Simulation summary

SrRh$_{2}$P$_{4}$O$_{14}$ (P$\bar{1}$, No. 2)
functional: HSE06
electronic dielectric constant: 3.31
index of refraction: 1.82
birefringence: 0.087
normal-incidence reflectance below the band gap: 0.085
clamped-ion polarisability: 26.2 Å³ per formula unit

La$_{4}$Sr$_{3}$O$_{9}$ (R3, No. 146)
functional: HSE06
electronic dielectric constant: 3.57
index of refraction: 1.89
birefringence: 0.007
normal-incidence reflectance below the band gap: 0.095
clamped-ion polarisability: 32.8 Å³ per formula unit

Al$_{2}$Ag$_{2}$Te$_{3}$Se (C2, No. 5)
functional: r2SCAN and r2SCAN+rVV10
electronic dielectric constant: 7.27
ionic permittivity: 1.97
index of refraction: 2.70
birefringence: 0.043
normal-incidence reflectance below the band gap: 0.211
clamped-ion polarisability: 37.0 Å³ per formula unit

NiPdB$_{2}$O$_{6}$ (R$\bar{3}$, No. 148)
functional: r2SCAN+U and HSE06
electronic dielectric constant: 5.50
ionic permittivity: 3.00
index of refraction: 2.34
birefringence: 0.306
normal-incidence reflectance below the band gap: 0.162
clamped-ion polarisability: 12.9 Å³ per formula unit

Al$_{3}$GaO$_{6}$ (R$\bar{3}$, No. 148)
functional: HSE06
electronic dielectric constant: 3.23
index of refraction: 1.80
birefringence: 0.013
normal-incidence reflectance below the band gap: 0.081
clamped-ion polarisability: 8.95 Å³ per formula unit

SnTeO$_{4}$ (Pnc2, No. 30)
functional: r²SCAN
remark: has imaginary modes
electronic dielectric constant: 5.22
index of refraction: 2.28
birefringence: 0.179
normal-incidence reflectance below the band gap: 0.153
clamped-ion polarisability: 11.1 Å³ per formula unit
highest polar longitudinal optical phonon frequency: 696 cm⁻¹

ZnMg$_{2}$Sb$_{2}$ (P3m1, No. 156)
functional: r²SCAN
electronic dielectric constant: 14.5
ionic permittivity: 19.3
index of refraction: 3.81
birefringence: 0.127
normal-incidence reflectance below the band gap: 0.341
clamped-ion polarisability: 24.1 Å³ per formula unit

MgCu$_{2}$O$_{4}$ (R3m, No. 160)
functional: HSE06
electronic dielectric constant: 11.0
index of refraction: 3.31
birefringence: 0.311
normal-incidence reflectance below the band gap: 0.288
clamped-ion polarisability: 13.0 Å³ per formula unit

Sr$_{4}$Te$_{3}$S (P2/c, No. 13)
functional: r2SCAN and r2SCAN+rVV10
electronic dielectric constant: 5.16
ionic permittivity: 5.92
index of refraction: 2.27
birefringence: 0.004
normal-incidence reflectance below the band gap: 0.151
clamped-ion polarisability: 38.3 Å³ per formula unit

AuCrS2 (R-3m)
functional: PBEsol+U
electronic dielectric constant: 10.7
ionic permittivity: 0.72
index of refraction: 3.27
birefringence: 0.226
normal-incidence reflectance below the band gap: 0.283
clamped-ion polarisability: 13.8 Å³ per formula unit

Dy$_{3}$NS$_{3}$ (Pnma, No. 62)
functional: HSE06
electronic dielectric constant: 6.09
index of refraction: 2.47
birefringence: 0.041
normal-incidence reflectance below the band gap: 0.179
clamped-ion polarisability: 22.0 Å³ per formula unit

Ga$_{6}$Sr$_{2}$O$_{11}$ (Pnnm, No. 58)
functional: PBE0
electronic dielectric constant: 3.22
frequency of the lowest-lying optic mode at the zone centre: 6 cm⁻¹
highest zone-centre phonon wavenumber with the longitudinal-optical (LO) correction: 832 cm⁻¹